At the r2SCAN+rVV10 with HSE06 band edges level, KCl(100)/GaAs(110) shows a valence band offset (film relative to the substrate) of -2.94 eV and a conduction band offset (film relative to the substrate) of 2.35 eV.
According to r2SCAN+rVV10 with HSE06 band edges, Ag3PS4(010)/CaF2(111) has a valence band offset (film relative to the substrate) of 3.96 eV and a conduction band offset (film relative to the substrate) of -3.24 eV.
According to r2SCAN+rVV10 with HSE06 band edges, Bi2O2Se(103)/AlInP2(100) [zincblende (110)] has a valence band offset (film relative to the substrate) of -0.21 eV.
At the r2SCAN+rVV10 with HSE06 band edges level, Pmc21 AlInN2(110) [wurtzite (10-10)] on Pc Ag2ZnSiO4(010) shows a valence band offset (film relative to the substrate) of 0.51 eV and a conduction band offset (film relative to the substrate) of 0.85 eV.
According to r2SCAN+rVV10 with HSE06 band edges, BaHCl(001)/hexagonal CdS(11-20) has a valence band offset (film relative to the substrate) of -0.12 eV and a conduction band offset (film relative to the substrate) of 2.12 eV.
According to r2SCAN+rVV10 with HSE06 band edges, P63/mmc K3Sb(10-11) on P63/mmc Al5C3N(0001), fit 2 has a valence band offset (film relative to the substrate) of 1.26 eV and a conduction band offset (film relative to the substrate) of -0.168 eV.
At the r2SCAN+rVV10 with HSE06 band edges level, SiSe2(010)/CuInSe2(110) shows a valence band offset (film relative to the substrate) of -0.867 eV and a conduction band offset (film relative to the substrate) of 1.05 eV.
At the hybrid DFT (HSE06) level, F-43m SiGe(110) on I-42d MgGeP2(110) (remark: not checked against measurements) shows a valence band offset (film relative to the substrate) of 1.24 eV.
At the r2SCAN+rVV10 with HSE06 band edges level, MgS(100)/4H SiC(11-20) shows a valence band offset (film relative to the substrate) of -1.50 eV and a conduction band offset (film relative to the substrate) of -0.810 eV.
According to r2SCAN+rVV10 with HSE06 band edges, zinc-blende BN(110)/ZnTe(110) has a valence band offset (film relative to the substrate) of -2.27 eV and a conduction band offset (film relative to the substrate) of 1.48 eV.
At the r2SCAN+rVV10 with HSE06 band edges level, Pmc21 InGaN2(110) [wurtzite (10-10)] on P-1 HfZrO4(101) [baddeleyite (-101)] shows a valence band offset (film relative to the substrate) of 1.41 eV and a conduction band offset (film relative to the substrate) of -2.37 eV.
At the r2SCAN+rVV10 with HSE06 band edges level, BP(111)B/BaCO3(001) shows a valence band offset (film relative to the substrate) of 2.65 eV and a conduction band offset (film relative to the substrate) of -1.66 eV.
According to r2SCAN+rVV10 with HSE06 band edges, BeTe(100)/AlAs(100), coincidence cell 2 has a valence band offset (film relative to the substrate) of 0.67 eV.
At the r2SCAN+rVV10 with HSE06 band edges level, RbHgF3(110)/RbCaF3(110), coincidence cell 2 shows a valence band offset (film relative to the substrate) of 2.29 eV and a conduction band offset (film relative to the substrate) of -4.20 eV.
According to r2SCAN+rVV10 with HSE06 band edges, K2S3(010)/4H SiC(11-20) has a valence band offset (film relative to the substrate) of 0.20 eV and a conduction band offset (film relative to the substrate) of -0.58 eV.
According to r2SCAN+rVV10 with HSE06 band edges, rhombohedral BaTiO3(11-20)/BaSnO3(110) has a valence band offset (film relative to the substrate) of 0.19 eV and a conduction band offset (film relative to the substrate) of 1.27 eV.
According to r2SCAN+rVV10 with HSE06 band edges, MgBr2(0001)/BaMg2Sb2(0001) has a valence band offset (film relative to the substrate) of -4.05 eV and a conduction band offset (film relative to the substrate) of 0.244 eV.
At the r2SCAN+rVV10 with HSE06 band edges level, Zn2PN3(100)/hexagonal GaN(10-10) shows a valence band offset (film relative to the substrate) of 0.148 eV and a conduction band offset (film relative to the substrate) of 1.16 eV.
According to r2SCAN+rVV10 with HSE06 band edges, HfGeO4(112)/CdBr2(0001) [4H polytype], coincidence cell 2 has a valence band offset (film relative to the substrate) of -1.05 eV and a conduction band offset (film relative to the substrate) of 1.31 eV.
At the r2SCAN+rVV10 with HSE06 band edges level, Mg3P2(110)/CoCr2O4(110) shows a valence band offset (film relative to the substrate) of 0.79 eV and a conduction band offset (film relative to the substrate) of -0.83 eV.
At the r2SCAN+rVV10 with HSE06 band edges level, AgGaS2(101)/Ge3N4(10-10) shows a valence band offset (film relative to the substrate) of 0.317 eV and a conduction band offset (film relative to the substrate) of -1.23 eV.
At the r2SCAN+rVV10 with dielectric-dependent hybrid r2SCAN band edges level, F-43m BeTe(110) on P-4m2 Ga2AsP(100) [zincblende (110)], fit 3 (remark: this method missed its lab check) shows a valence band offset (film relative to the substrate) of -0.21 eV and a conduction band offset (film relative to the substrate) of 0.67 eV.
At the r2SCAN+rVV10 with HSE06 band edges level, hexagonal GaN(10-10)/CaCrO4(110) shows a valence band offset (film relative to the substrate) of 2.26 eV and a conduction band offset (film relative to the substrate) of 1.90 eV.
According to r2SCAN+rVV10 with HSE06 band edges, P-3m1 CaZn2P2(0001) on P41212 SiO2(001) has a valence band offset (film relative to the substrate) of 3.72 eV and a conduction band offset (film relative to the substrate) of -2.34 eV.